Calculated properties

With r2SCAN+rVV10, we obtain for Ta2WVSe8 (space group P3m1) a maximum local spin moment of 1.163 μ_B.
Calculations on C12H12N10NiO4S2 (space group P-1) with r2SCAN+rVV10 yield an opposite-spin valence band edge below the VBM of 0.10 eV and an opposite-spin conduction band edge above the CBM of 0.00 eV.
With DD-RSH-CAM, we obtain for Zn vacancy in RbZn2(BO3)Cl2 (space group R32) a transition level ε(0/2-) measured from the VBM of 4.40 eV and a transition level ε(0/2-) measured down from the CBM of 4.32 eV.
Calculations on a Zn_In center in AgZnInSe3 (space group Cm) (at the allowed chemical potentials that minimize its formation energy) with r2SCAN+rVV10 with HSE06 band edges (remark: further charges may be stable) yield a defect formation energy with E_F halfway between the VBM and CBM of 0.19 eV.
Calculations on Cu5Au (space group Cm) with r2SCAN yield an imaginary part of the interband dielectric function at 3 eV of 7.6 and an imaginary part of the interband dielectric function at 5 eV of 5.5.
Calculations on Ga3AlP4 (space group I-42m) (face: (1 0 2)) with a search for surface states (r2SCAN) yield a calculated energy range of the band gap covered by surface states of 0.50 eV, a calculated energy by which filled surface states extend into the bandgap of 0.00 eV and a calculated energy depth to which empty surface states extend into the bandgap of 0.50 eV.
Calculations on CaY2Ge4O12 (111) (space group P4/nbm) with r2SCAN yield a γ_surf of 1.24 J m⁻².
With r2SCAN, we obtain for Ir3CuGa4 (space group I4/mmm) an imaginary part of the interband dielectric function at 0.5 eV of 32, an imaginary part of the interband dielectric function at 0.75 eV of 38, an imaginary part of the interband dielectric function at 1 eV of 29, an imaginary part of the interband dielectric function at 1.25 eV of 28, an imaginary part of the interband dielectric function at 1.5 eV of 35 and an imaginary part of the interband dielectric function at 2 eV of 22.
Calculations on IrBr2Cl (space group C2/m) with r2SCAN+rVV10 yield a hole effective mass at 14° from the normal to the bc plane of 1.9 m_0, a hole eff. mass (b direction) of 2.7 m_0 and a hole effective mass at 14° from the c axis of 5.7 m_0.
Calculations on Hf4C3N (space group R-3m) with r2SCAN yield a ħω_p (r²SCAN) of 4.70 eV, a 300 K resistivity of 8-nm-wide square nanowires calculated with the r²SCAN functional of 32.5 uOhm cm, a r2SCAN electron-phonon resistivity at 77 K in the Ziman approximation of 1.18 uOhm cm, a r2SCAN Drude scattering time τ at room temperature of 16.5 fs, a phonon-limited (1/ρ)(dρ/dT) at room temperature of 0.489 % per K and a ratio of the largest to the smallest principal resistivity calculated with r2SCAN of 1.91.
With HSEsol, we obtain for Au2Al (001) (space group Pnma) (film 17.7 angstroms in thickness) (remark: doubtful: it includes the strain energy of another functional's geometry) a γ_surf of 1.51 J m⁻².
Calculations on C16H13CuIN2P (space group P-1) with r2SCAN+rVV10 shifted to the HSE06 gap yield a direct absorption edge (α = 1 μm⁻¹) of 3.11 eV, a calculated absorption onset relative to the band gap of 0.02 eV, a direct absorption edge (α = 10 μm⁻¹) of 3.36 eV, a direct optical absorption coefficient α at λ = 589 nm of 0.00 per μm and an ideal solar cell efficiency η (thickness L = 0.5 μm, direct absorption) of 3.3 %.
Calculations on Sc3S2 (space group R-3m) with M11-L yield a density of states within about 0.2 eV of the Fermi energy of 0.555 states/eV per atom.
Calculations on Y5Bi4Te (space group I4/m) with r2SCAN+rVV10 (remark: metallic, and in good metals electrons carry most of the heat) yield a bulk-to-shear modulus ratio of 1.63, a compressional wave velocity of 3.85 km s⁻¹, a sound velocity v_T (shear mode) of 2.24 km s⁻¹, an average sound speed v_avg of 2.48 km s⁻¹, a Debye temp. of 236 K and a κ_L,min of 0.47 W/(m·K).
Calculations on amorphous Ge7Se62Te31 with r2SCAN+rVV10 (remark: a learned potential made the glass) yield a gravimetric density of 4.824 g/cm3, a Young's modulus of 16.562 GPa, a mean coordination number of 2.213, an average distance between bonded atoms of 2.512 Å and a formation energy of 0.033 eV/atom.
With PET-OMAD-S (machine-learned potential), we obtain for CdZn5Se3S3 (space group R3) (1/1 superlattice) an atomic volume of 21.6 A^3/atom.
With r2SCAN+rVV10, we obtain for a-Se-Ge-Si (25 at.% Ge and 22 at.% Si, balance Se) (remark: a learned potential made the glass) a specific mass of 4.01 g/cm3.
With r2SCAN, we obtain for PaPSe (space group I4/mmm) a Se 4p-band center vs. E_F (occupied states) of -3.96 eV.
With r2SCAN, we obtain for TaFePt6 (space group P4/mmm) a magnetic moment of 0.00 μB/atom.
With r2SCAN+U, we obtain for KWO(P2O7) (space group P2_1/c) an energy above the convex hull of 0.0 meV per atom and a volumetric mass density of 3.95 g/cm3.
Calculations on Rb3Pm2TmTe6 (space group C2/m) with r2SCAN+rVV10 yield a CBM effective mass of 0.50 m_0.
With r2SCAN, we obtain for YCd3P3 (space group P6_3/mmc) a zz component of the Y electric-field-gradient tensor in its principal axis system of 2.82 ×10²¹ V/m² and an Y-site field-gradient asymmetry parameter of 0.00.
Calculations on RbKZnO2 (space group I4mm) with r2SCAN+D3(BJ) yield a relative permittivity ε_r (electronic contribution, averaged over directions) of 2.793, a n_avg (long-wavelength limit, mean over directions) of 1.671 and a double refraction (n_e − n_o) of 0.111.
Calculations on a Cu_i center in a-SnO2 (site-to-site average) with HSE06 (remark: this method failed its lab check; a learned potential made the glass) yield a U_eff (q = +2) of 2.12 eV.
With r2SCAN with hybrid band edges, we obtain for amorphous Ho0.9Si0.1O1.55 on a GaN substrate (remark: a learned potential made the glass; this method failed a lab check: barrier for electrons; 4f levels left out) a conduction-band offset ΔE_c (Ho0.9Si0.1O1.55 minus GaN) of 1.685 eV.
With HSE06, we obtain for chalcopyrite CuGaTe2 ([100] axis strained uniaxially by +1%) (remark: without LO-TO splitting) a top zone-centre optical mode of 208 1/cm.
Calculations on CoV3S8 (space group P63mc) with r2SCAN yield an electronic DOS at the Fermi energy of 0.42 per eV per atom.
Calculations on ErPdAl (space group Pnma) with r2SCAN yield an unscreened Drude plasma energy of 3.74 eV, an unscreened plasma energy (minimum over polarisation directions) of 2.94 eV, a lowest-energy plasmon of 14.48 eV, a plasmonic quality factor −ε_1/ε_2 at 633 nm of 0.22, an absorptance averaged over the solar spectrum in the opaque limit of 39 % and a daylight transmittance of a 10 nm film of 24 %.
Calculations on BaSrZn2SiAl (space group P3m1) with HSE06 yield a formation energy of -0.29 eV/atom.
Calculations on Y5Rh2Ge (space group I4/mcm) with r2SCAN yield a (ρλ)_max (worst transport axis) of 25.5 ×10⁻¹⁶ Ω m².
With r2SCAN+SOC, we obtain for a Ge_In center (14-fold site) in Ca4MgIn3 (space group R-3m) (1 out of 12) a substitutional energy of 0.00 eV.
With PET-MAD-S 1.6 (machine-learned potential), we obtain for V2MoN3 (space group R32) (lattice fixed to that of Ta2MoN3) a wavenumber of the lowest-lying optical phonon at the Brillouin zone centre (negative if imaginary) of 205.3 1/cm.